Calculated properties

| Crystal | Symmetry | Functional | Result |
|---|---|---|---|
| ordered Sr0.5Ca0.5SnP | P4mm, tetragonal | r2SCAN+rVV10 | states at the Fermi level 0.25 per eV per atom |
| RhGe13Si17P | Pm, monoclinic | r2SCAN | shear modulus 57.6 GPa; Young's modulus 142 GPa; Poisson ratio 0.23; density 3.86 g/cm³; hydrostatic bulk modulus 88.3 GPa; universal anisotropy index 0.32 |